Simulation summary

At the r2SCAN+U level, CuNiV4O12 (space group C2) shows a local magnetic moment on Cu of 0.74 μ_B and a local magnetic moment on Ni of 1.68 μ_B.

At the r2SCAN level, schreibersite (NiFe₂P) shows a local magnetic moment on P of -0.06 μ_B.